Simulation summary

At the r2SCAN+rVV10 with HSE06 band edges level, a strontium metasilicate (10-1)/magnesium tetraboride (100) heterostructure shows a barrier height for holes going from the film to the substrate of -5.66 eV.
At the r2SCAN+U level, VSe2O6 in P21/c, No. 14 (at 600 kelvin) shows a phonon thermal conductivity along the a axis of 2.9 W/(m K), a κph ∥ b of 1.6 W/(m K) and a c-axis lattice thermal conductivity of 2.2 W/(m K).
At the DFT-r2SCAN level, SnPd2LaP in P4/nmm, No. 129 shows a resistivity–mean free path product along the worst axis of 25.1 ×10⁻¹⁶ Ω m².
At the DFT-r2SCAN level, CsCl-type CoFe shows a formation enthalpy of -0.22 eV per atom.
At the r2SCAN+rVV10 level, KInSbH in R3m shows a formation enthalpy of -0.36 eV per atom.
At the r2SCAN+U, with faces that a learned potential relaxed and DFT didn't level, quadruple perovskite Fe4Cu3LaO12 shows a formation energy of a 5 nm nanoparticle from MLIP-relaxed slabs (no DFT relaxation) of -1.509 eV per atom.
At the DFT-r2SCAN level, Ga2Sr5F16 in Ccce, No. 68 shows a nearest-neighbour Ga–F distance of 1.87 angstrom and a nearest-neighbour Sr–F distance of 2.43 angstrom.
According to r2SCAN+U shifted to the HSE06 gap, Sr3HfV2O9 in C2 has a computed absorption threshold measured from the band-gap energy of 0.72 eV, an absorption threshold for vertical transitions at α = 10 μm⁻¹ of 3.00 eV, a direct contribution to the absorption coefficient at 589 nm of 0.00 per μm and a limiting efficiency of a 0.5-micrometre-thick solar cell based on the direct absorption spectrum of 3.8 %.